Computed values

- Bi1 Sb1 Sr1 (space group #11): r2SCAN+rVV10 energy above the hull (EAH) 4 meV/atom, cohesive energy 3.21 eV/atom, DOS(E_F) 0.16 per eV per atom, bare Sommerfeld coefficient 1.17 mJ/(mol K²), density 7.09 g/cm^3, E_form (SOC) -0.778 eV/atom
- Mg14ZnSn (space group P-6m2): r²SCAN energy above the hull (EAH) 47 meV/atom, cohesive energy 1.81 eV/atom, DOS(E_F) 0.38 per eV per atom, bare Sommerfeld coefficient 14.2 mJ/(mol K²), density 2.49 g/cm^3, E_form (SOC) -0.017 eV/atom
- orthorhombic Fe3B (space group #62): r²SCAN energy above the hull (EAH) 21 meV/atom, cohesive energy 5.21 eV/atom, DOS(E_F) 0.43 per eV per atom, bare Sommerfeld coefficient 4.04 mJ/(mol K²), density 7.45 g/cm^3 [observed: Fe3B (phase not stated): density = 7.383 g/cm³ (X-ray)]
- Eu2 F8 Ti1 (space group #12): r²SCAN energy above the hull (EAH) 0.0 meV/atom, cohesive energy 5.48 eV/atom, DOS(E_F) 0.90 per eV per atom, bare Sommerfeld coefficient 23.4 mJ/(mol K²), density 5.20 g/cm^3
- N1 Ni2 Zr6 (space group #12): r²SCAN energy above the hull (EAH) 11 meV/atom, cohesive energy 6.03 eV/atom, DOS(E_F) 0.72 per eV per atom, bare Sommerfeld coefficient 15.39 mJ/(mol K²), density 6.96 g/cm^3
- In2 Y1 (space group #141): r²SCAN energy above the hull (EAH) 26 meV/atom, cohesive energy 3.54 eV/atom, DOS(E_F) 0.58 per eV per atom, bare Sommerfeld coefficient 4.08 mJ/(mol K²), density 6.94 g/cm^3
- Pd2 Pt1 Sr2 (space group #15): r²SCAN energy above the hull (EAH) 65 meV/atom, cohesive energy 4.19 eV/atom, DOS(E_F) 0.31 per eV per atom, bare Sommerfeld coefficient 3.65 mJ/(mol K²), density 8.41 g/cm^3, E_form (SOC) -0.673 eV/atom
- Ce2 Cs1 Se6 (space group #71): r2SCAN+rVV10 energy above the hull (EAH) 0.0 meV/atom, cohesive energy 4.45 eV/atom, DOS(E_F) 0.57 per eV per atom, bare Sommerfeld coefficient 12.15 mJ/(mol K²), density 5.33 g/cm^3